Ag2HgSiSeS3 in Cm, n-type carriers by r²SCAN + spin-orbit coupling (remark: The undoped crystal's own electrons and holes change the coefficient by 10 μV/K or more up to 10¹⁸ per cm³ at 900 K, and the second set's often at heavier doping and lower temperature too. Those values hang on the gap, and on giving electrons and holes the same relaxation time. r2SCAN usually makes a gap too narrow. HSE06 gives these bands a gap of 1.33 eV) -> thermoelectric power at 900 K and a carrier density of 1e+18 cm⁻³ -335 μV K⁻¹, thermoelectric power at 900 K and a carrier density of 1e+19 cm⁻³ -248 μV K⁻¹, thermoelectric power at 900 K and a carrier density of 1e+20 cm⁻³ -118 μV K⁻¹
MgCdTe2 in R3m, n-type carriers by r²SCAN + spin-orbit coupling -> thermoelectric power at 900 K and a carrier density of 1e+18 cm⁻³ -396 μV K⁻¹, thermoelectric power at 900 K and a carrier density of 1e+19 cm⁻³ -208 μV K⁻¹, thermoelectric power at 900 K and a carrier density of 1e+20 cm⁻³ -79 μV K⁻¹
Rb3CuO2 in P21/c, mobile holes (h⁺) by r²SCAN + spin-orbit coupling (remark: The undoped crystal's own electrons and holes change the coefficient by 10 μV/K or more up to 10¹⁸ per cm³ at 900 K, and the second set's often at heavier doping and lower temperature too. Those values hang on the gap, and on giving electrons and holes the same relaxation time. r2SCAN usually makes a gap too narrow. HSE06 gives these bands a gap of 3.05 eV; The holes are so heavy that they may hop rather than move in bands, which the calculation assumes) -> thermoelectric power at 900 K and a carrier density of 1e+18 cm⁻³ 865 μV K⁻¹, thermoelectric power at 900 K and a carrier density of 1e+19 cm⁻³ 679 μV K⁻¹, thermoelectric power at 900 K and a carrier density of 1e+20 cm⁻³ 481 μV K⁻¹, thermoelectric power at 900 K and a carrier density of 1e+21 cm⁻³ 282 μV K⁻¹
Sr2PN3 in Cmce, electrons by HSE06 + spin-orbit coupling -> thermoelectric power at 900 K and a carrier density of 1e+18 cm⁻³ -639 μV K⁻¹, thermoelectric power at 900 K and a carrier density of 1e+19 cm⁻³ -442 μV K⁻¹, thermoelectric power at 900 K and a carrier density of 1e+20 cm⁻³ -255 μV K⁻¹, thermoelectric power at 900 K and a carrier density of 1e+21 cm⁻³ -101 μV K⁻¹
BaNiC2 in Amm2, electrons by HSE06 + spin-orbit coupling -> thermoelectric power at 900 K and a carrier density of 1e+18 cm⁻³ -101 μV K⁻¹, thermoelectric power at 900 K and a carrier density of 1e+19 cm⁻³ -503 μV K⁻¹, thermoelectric power at 900 K and a carrier density of 1e+20 cm⁻³ -379 μV K⁻¹, thermoelectric power at 900 K and a carrier density of 1e+21 cm⁻³ -188 μV K⁻¹
ScOF in P21/c, n-type carriers by HSE06 + spin-orbit coupling (remark: The electrons are so heavy that they may hop rather than move in bands, which the calculation assumes) -> thermoelectric power at 900 K and a carrier density of 1e+18 cm⁻³ -873 μV K⁻¹, thermoelectric power at 900 K and a carrier density of 1e+19 cm⁻³ -674 μV K⁻¹, thermoelectric power at 900 K and a carrier density of 1e+20 cm⁻³ -476 μV K⁻¹, thermoelectric power at 900 K and a carrier density of 1e+21 cm⁻³ -278 μV K⁻¹
SrAg2GeSe4 in I222, n-type carriers by HSE06 + spin-orbit coupling -> thermoelectric power at 900 K and a carrier density of 1e+18 cm⁻³ -454 μV K⁻¹, thermoelectric power at 900 K and a carrier density of 1e+19 cm⁻³ -361 μV K⁻¹, thermoelectric power at 900 K and a carrier density of 1e+20 cm⁻³ -186 μV K⁻¹, thermoelectric power at 900 K and a carrier density of 1e+21 cm⁻³ -93 μV K⁻¹
monoclinic WO3 in P21/c, mobile holes (h⁺) by HSE06 + spin-orbit coupling -> thermoelectric power at 900 K and a carrier density of 1e+18 cm⁻³ 860 μV K⁻¹, thermoelectric power at 900 K and a carrier density of 1e+19 cm⁻³ 662 μV K⁻¹, thermoelectric power at 900 K and a carrier density of 1e+20 cm⁻³ 463 μV K⁻¹, thermoelectric power at 900 K and a carrier density of 1e+21 cm⁻³ 267 μV K⁻¹
ZnSe2O5 in Pbcn, mobile holes (h⁺) by r²SCAN + spin-orbit coupling -> thermoelectric power at 900 K and a carrier density of 1e+18 cm⁻³ 702 μV K⁻¹, thermoelectric power at 900 K and a carrier density of 1e+19 cm⁻³ 504 μV K⁻¹, thermoelectric power at 900 K and a carrier density of 1e+20 cm⁻³ 307 μV K⁻¹, thermoelectric power at 900 K and a carrier density of 1e+21 cm⁻³ 124 μV K⁻¹
Pb7SnTe8 in Fm-3m, holes by r²SCAN + spin-orbit coupling (remark: The undoped crystal's own electrons and holes change the coefficient by 10 μV/K or more up to 10¹⁹ per cm³ at 300 K, up to 10¹⁹ at 600 K and up to 10²⁰ at 900 K, and the second set's often at heavier doping and lower temperature too. Those values, of which some even have their sign reversed, hang on the overlap, and on giving electrons and holes the same relaxation time. r2SCAN can close a real gap. HSE06 gives these bands no gap) -> thermoelectric power at 900 K and a carrier density of 1e+18 cm⁻³ -29 μV K⁻¹, thermoelectric power at 900 K and a carrier density of 1e+19 cm⁻³ 15 μV K⁻¹, thermoelectric power at 900 K and a carrier density of 1e+20 cm⁻³ 210 μV K⁻¹, thermoelectric power at 900 K and a carrier density of 1e+21 cm⁻³ 106 μV K⁻¹
Sn3As2Te2S4 in R-3m, mobile holes (h⁺) by r²SCAN + spin-orbit coupling (remark: The undoped crystal's own electrons and holes change the coefficient by 10 μV/K or more up to 10¹⁸ per cm³ at 300 K, up to 10¹⁹ at 600 K and up to 10²⁰ at 900 K, and the second set's often at heavier doping and lower temperature too. Those values hang on the gap, and on giving electrons and holes the same relaxation time. r2SCAN usually makes a gap too narrow. HSE06 gives these bands a gap of 0.18 eV) -> thermoelectric power at 900 K and a carrier density of 1e+18 cm⁻³ 63 μV K⁻¹, thermoelectric power at 900 K and a carrier density of 1e+19 cm⁻³ 87 μV K⁻¹, thermoelectric power at 900 K and a carrier density of 1e+20 cm⁻³ 190 μV K⁻¹
CaSn4Se5 in Immm, mobile holes (h⁺) by HSE06 + spin-orbit coupling -> thermoelectric power at 900 K and a carrier density of 1e+18 cm⁻³ 69 μV K⁻¹, thermoelectric power at 900 K and a carrier density of 1e+19 cm⁻³ 177 μV K⁻¹, thermoelectric power at 900 K and a carrier density of 1e+20 cm⁻³ 153 μV K⁻¹
BaY2F8 in C2/m, electrons by HSE06 + spin-orbit coupling -> thermoelectric power at 900 K and a carrier density of 1e+18 cm⁻³ -700 μV K⁻¹, thermoelectric power at 900 K and a carrier density of 1e+19 cm⁻³ -502 μV K⁻¹, thermoelectric power at 900 K and a carrier density of 1e+20 cm⁻³ -310 μV K⁻¹, thermoelectric power at 900 K and a carrier density of 1e+21 cm⁻³ -152 μV K⁻¹
PbSbF7 in P-1, holes by HSE06 + spin-orbit coupling -> thermoelectric power at 900 K and a carrier density of 1e+18 cm⁻³ 821 μV K⁻¹, thermoelectric power at 900 K and a carrier density of 1e+19 cm⁻³ 623 μV K⁻¹, thermoelectric power at 900 K and a carrier density of 1e+20 cm⁻³ 425 μV K⁻¹, thermoelectric power at 900 K and a carrier density of 1e+21 cm⁻³ 233 μV K⁻¹
Sr6ScGa(BO3)6 in R-3, mobile holes (h⁺) by r²SCAN + spin-orbit coupling (remark: The holes are so heavy that they may hop rather than move in bands, which the calculation assumes) -> thermoelectric power at 900 K and a carrier density of 1e+18 cm⁻³ 870 μV K⁻¹, thermoelectric power at 900 K and a carrier density of 1e+19 cm⁻³ 672 μV K⁻¹, thermoelectric power at 900 K and a carrier density of 1e+20 cm⁻³ 473 μV K⁻¹, thermoelectric power at 900 K and a carrier density of 1e+21 cm⁻³ 273 μV K⁻¹
ZnSeO3 in Pnma, mobile holes (h⁺) by HSE06 + spin-orbit coupling -> thermoelectric power at 900 K and a carrier density of 1e+18 cm⁻³ 803 μV K⁻¹, thermoelectric power at 900 K and a carrier density of 1e+19 cm⁻³ 604 μV K⁻¹, thermoelectric power at 900 K and a carrier density of 1e+20 cm⁻³ 407 μV K⁻¹, thermoelectric power at 900 K and a carrier density of 1e+21 cm⁻³ 216 μV K⁻¹
Ba2Ca2BiPO in I4mm, mobile holes (h⁺) by HSE06 + spin-orbit coupling -> thermoelectric power at 900 K and a carrier density of 1e+18 cm⁻³ 46 μV K⁻¹, thermoelectric power at 900 K and a carrier density of 1e+19 cm⁻³ 252 μV K⁻¹, thermoelectric power at 900 K and a carrier density of 1e+20 cm⁻³ 141 μV K⁻¹
MgCdS2 in Cm, mobile holes (h⁺) by HSE06 + spin-orbit coupling -> thermoelectric power at 900 K and a carrier density of 1e+18 cm⁻³ 765 μV K⁻¹, thermoelectric power at 900 K and a carrier density of 1e+19 cm⁻³ 567 μV K⁻¹, thermoelectric power at 900 K and a carrier density of 1e+20 cm⁻³ 371 μV K⁻¹, thermoelectric power at 900 K and a carrier density of 1e+21 cm⁻³ 190 μV K⁻¹
NaInSi2O6 in C2/c, mobile holes (h⁺) by r²SCAN + spin-orbit coupling -> thermoelectric power at 900 K and a carrier density of 1e+18 cm⁻³ 809 μV K⁻¹, thermoelectric power at 900 K and a carrier density of 1e+19 cm⁻³ 611 μV K⁻¹, thermoelectric power at 900 K and a carrier density of 1e+20 cm⁻³ 413 μV K⁻¹, thermoelectric power at 900 K and a carrier density of 1e+21 cm⁻³ 217 μV K⁻¹
hexagonal Rb3Sb, mobile holes (h⁺) by HSE06 + spin-orbit coupling -> thermoelectric power at 900 K and a carrier density of 1e+18 cm⁻³ -278 μV K⁻¹, thermoelectric power at 900 K and a carrier density of 1e+19 cm⁻³ -192 μV K⁻¹, thermoelectric power at 900 K and a carrier density of 1e+20 cm⁻³ 365 μV K⁻¹, thermoelectric power at 900 K and a carrier density of 1e+21 cm⁻³ 211 μV K⁻¹
MgGaAlS4 in I-4, electrons by r²SCAN + spin-orbit coupling -> thermoelectric power at 900 K and a carrier density of 1e+18 cm⁻³ -599 μV K⁻¹, thermoelectric power at 900 K and a carrier density of 1e+19 cm⁻³ -406 μV K⁻¹, thermoelectric power at 900 K and a carrier density of 1e+20 cm⁻³ -244 μV K⁻¹, thermoelectric power at 900 K and a carrier density of 1e+21 cm⁻³ -139 μV K⁻¹
Hg3O2Cl2 in P21/c, n-type carriers by r²SCAN + spin-orbit coupling (remark: The undoped crystal's own electrons and holes change the coefficient by 10 μV/K or more up to 10¹⁸ per cm³ at 600 K and up to 10¹⁹ at 900 K, and the second set's often at heavier doping and lower temperature too. Those values hang on the gap, and on giving electrons and holes the same relaxation time. r2SCAN usually makes a gap too narrow. HSE06 gives these bands a gap of 1.29 eV) -> thermoelectric power at 900 K and a carrier density of 1e+18 cm⁻³ -256 μV K⁻¹, thermoelectric power at 900 K and a carrier density of 1e+19 cm⁻³ -250 μV K⁻¹, thermoelectric power at 900 K and a carrier density of 1e+20 cm⁻³ -111 μV K⁻¹
AgIrS2 in P21/m, holes by HSE06 + spin-orbit coupling -> thermoelectric power at 900 K and a carrier density of 1e+18 cm⁻³ 754 μV K⁻¹, thermoelectric power at 900 K and a carrier density of 1e+19 cm⁻³ 556 μV K⁻¹, thermoelectric power at 900 K and a carrier density of 1e+20 cm⁻³ 358 μV K⁻¹, thermoelectric power at 900 K and a carrier density of 1e+21 cm⁻³ 169 μV K⁻¹